NbTaLi₂O₆ (Amm2, No. 38) | PBEsol | unit cell volume (20 atoms) 276.8 Å³ | volume per atom 13.84 Å³
B2 AlCo (Pm-3m, No. 221) | r2SCAN | unit cell volume 22.50 Å³ | number of formula units Z 1
CuBa₂O₂I (I4/mmm, No. 139) | r2SCAN+rVV10 | unit cell volume 280.2 Å³ | number of atoms in the cell 12
UCaLiF₈ (I-4, No. 82) | r2SCAN | unit cell volume 298.1 Å³ | number of atoms in the cell 22
NiVMgLi₅As₄ (I222, No. 23) | r2SCAN+rVV10 | unit cell volume 410.2 Å³ | number of formula units Z 2 | volume per atom 17.09 Å³
ZnPt₂ScCa (I-4m2, No. 119) | PBEsol | unit cell volume 196.9 Å³ | number of atoms in the cell 10
Al₂ScBN₄ (Pm, No. 6) | SevenNet-0 (machine-learned potential) | unit cell volume 82.30 Å³ | number of formula units Z 1
ordered Mg₀.₄Zn₀.₆O (Imm2, No. 44) | PBEsol | unit cell volume (20 atoms) 237.1 Å³